CaBiFe2O6 (R3); r2SCAN+U; cell volume V (hexagonal axes, Z = 3): 358.8 Å³; volume per atom: 11.96 Å³
Co2GaSc (I4/mmm); HISS; cell volume V (Z = 2): 101.3 Å³
orthorhombic germanium(II) sulfide (Pnma); BLYP (remark: it relaxed far from the starting structure); cell volume V: 408.0 Å³; number of atoms in the cell: 8
HfPt2S3Se3 (P3m1); SCAN+rVV10; cell volume V (Z = 1): 188.7 Å³; volume per atom: 20.97 Å³